YInTeO6 (space group P312, No. 149) by DFT (r2SCAN) → maximum longitudinal piezoelectric coefficient e33* 0.23 C/m², highest longitudinal piezoelectric charge constant d 1.5 pC/N, max. shear d coefficient 3.1 pC/N, magnitude of the hydrostatic piezoelectric strain constant 0.0 pC/N, longitudinal g_max 14.2 mV m/N, (k_t²)_max 0.2 %